First-principles data

We ran DFT (r2SCAN) on Np2Ba3O7 in I4/mmm and found that its unit-cell volume (24 atoms) is 439.2 Å³.
When Mg3PbSeTe3 in Pmm2 is calculated with DFT (r2SCAN), the cell volume is 280.4 Å³ and the number of formula units Z is 1.